Simulation summary

Al₃PdTi₆ [P2₁/m, No. 11]
functional: DFT (r2SCAN)
calculated band gap: 0.0 eV

Y6Cd2AlIn3 [I4mm]
functional: HISS
calculated band gap: 0.0 eV

Sr4Ir2Pt2C3N [Fmmm]
functional: SG4
calculated band gap: 0.0 eV

IrAl₂O₆ [P4₂/mnm, No. 136]
functional: hybrid DFT (HSE06)
calculated band gap: 1.0 eV

Sc₆Ge₂AsSe₃ [C2/m, No. 12]
functional: DFT (r2SCAN)
calculated band gap: 0.0 eV

Be2CuScTe4 [Ama2]
functional: DFT (r2SCAN)
calculated band gap: 1.1 eV

In₂Zr₄N [I4₁/amd, No. 141], (101) surface, film 8.7 angstroms in thickness
functional: HISS
calculated band gap: 0.0 eV

Pt₂Hf₂Se₇Te [P3m1, No. 156]
functional: rev-vdW-DF2
calculated band gap: 0.0 eV

MgMo₀.₇₅W₀.₂₅O₄ [P2/c, No. 13], chemically disordered alloy
functional: hybrid DFT (HSE06)
calculated band gap: 4.1 eV

YSc2GaN4 [Cmmm], -0.8% biaxial strain in the (001) plane
functional: hybrid DFT (HSE06)
calculated band gap: 1.5 eV

VNaKSe₃ [C2/c, No. 15]
functional: r2SCAN+rVV10
calculated band gap: 0.4 eV

Bi₃AsS₆ [R3m, No. 160]
functional: HSE06+D3(BJ)
calculated band gap: 0.9 eV

Mg₂Th [Fd3̄m, No. 227]
functional: DFT (r2SCAN)
calculated band gap: 0.0 eV

Zr₄KSe₈ [R3̄m, No. 166]
functional: DFT (r2SCAN)
calculated band gap: 0.0 eV

Au₅Ni [Cmmm, No. 65]
functional: BLYP
calculated band gap: 0.0 eV

In₃ErPr₂Te₆ [C2/m, No. 12]
functional: hybrid DFT (HSE06)
remark: 4f levels left out
calculated band gap: 0.2 eV

Ga₃InP₄ [P3m1, No. 156]
functional: MS2
calculated band gap: 1.3 eV

Al₅NAsP₂Sb [Cm, No. 8]
functional: mTASK
calculated band gap: 0.2 eV

In₆ZnHg₂P₇S₂ [Imm2, No. 44]
functional: r2SCAN+rVV10
calculated band gap: 0.0 eV

Cs2CoS2 [Ibam]
functional: hybrid DFT (HSE06)
calculated band gap: 3.4 eV

C₇H₇LiO₄ [P2₁/c, No. 14]
functional: hybrid DFT (HSE06)
calculated band gap: 4.3 eV

Cd₂Cl₃F [C2/m, No. 12]
functional: hybrid DFT (HSE06)
calculated band gap: 4.9 eV

PtCd₂₃Se₂₄ [Cm, No. 8]
functional: hybrid DFT (HSE06)
calculated band gap: 0.7 eV

C₄H₄FN₃O [P2₁/c, No. 14], at 2 gigapascals
functional: DD-r2SCANH
calculated band gap: 5.7 eV